Calculated properties

1. tetragonal RuDyAsO in P4/nmm, #129: r2SCAN superconducting temperature at other mu star without 4f moments (0.10) 0.00 K, superconducting temperature at other mu star without 4f moments (0.16) 0.00 K